compound	space group	method	net magnetic moment [μB per formula unit]
Ni5 Pd2 Pt2	C2/m, monoclinic	r2SCAN	5.65